Computed values

Within r²SCAN, CoSi (cobalt monosilicide) in #12 is found to have a lowest Γ-point phonon frequency excluding acoustic modes (imaginary reported as negative) of 225.3 cm^-1, a mean coefficient of linear thermal expansion at T = 300 K of 10.40 ppm/K, a mean Gruneisen parameter ⟨γ⟩ (300 K) of 2.027, a heat capacity Cp at 300 K of 45.04 J/(mol K) and a S(298.15 K) of 48.10 J/(mol K). As measured, CoSi (P213) has a linear thermal expansion coefficient of 11.1 10⁻⁶/K (293 to 1073 K), a heat capacity of 10.6 cal/(mol K) (293 K) and a standard entropy of 10.3 cal/(mol K) (single crystal, 298 K).

Within r2SCAN+U, AgCrNpO6 in #163 is found to have an energy above hull (E_hull) of 112 meV per atom, a D(EF) of 0.15 per eV per atom, an unenhanced Sommerfeld coefficient γ of 3.15 mJ/(mol K²), a theoretical density of 7.33 g/cm^3 and a DOS at EF with SOC of 0.15 per eV per atom.

MgZn2N2 in #164 was studied in r2SCAN, harmonic, at constant volume, where its harmonic heat capacity CV at 298 K (r2SCAN) equals 102.0 J/(mol K).

Within r²SCAN, CuAlTeS in Cc is found to have a 50 K vibrational entropy of 16.0 J/(mol K), a 100 K vibrational entropy of 45.2 J/(mol K), a 200 K vibrational entropy of 93.6 J/(mol K), a 298 K vibrational entropy of 128.0 J/(mol K), a 600 K vibrational entropy of 194.4 J/(mol K) and a 1000 K vibrational entropy of 244.4 J/(mol K).

CrFe7 in #225 was studied in r²SCAN, where its energy above hull (E_hull) equals 160 meV per atom, its atomisation energy per atom equals 4.36 eV per atom, its D(EF) equals 0.78 per eV per atom, its unenhanced Sommerfeld coefficient γ equals 14.64 mJ/(mol K²) and its theoretical density equals 7.56 g/cm^3.

Within r²SCAN, FeCoIr2Be2Si2 in #115 is found to have an energy above hull (E_hull) of 9 meV per atom, an atomisation energy per atom of 5.63 eV per atom, a D(EF) of 0.17 per eV per atom, an unenhanced Sommerfeld coefficient γ of 3.28 mJ/(mol K²), a theoretical density of 11.12 g/cm^3 and a spin-orbit-corrected formation energy per atom of -0.553 eV per atom.

Fr2In(IO3)6 in #148 was studied in r²SCAN, where its energy above hull (E_hull) equals 42 meV per atom, its D(EF) equals 0.40 per eV per atom, its unenhanced Sommerfeld coefficient γ equals 25.6 mJ/(mol K²), its theoretical density equals 5.45 g/cm^3 and its spin-orbit-corrected formation energy per atom equals -0.634 eV per atom.

Within r2SCAN+rVV10, Sr3Pt4Sb4 in Immm is found to have an energy above hull (E_hull) of 67 meV per atom, an atomisation energy per atom of 4.67 eV per atom, a D(EF) of 0.28 per eV per atom, an unenhanced Sommerfeld coefficient γ of 7.4 mJ/(mol K²), a theoretical density of 9.08 g/cm^3 and a spin-orbit-corrected formation energy per atom of -0.865 eV per atom.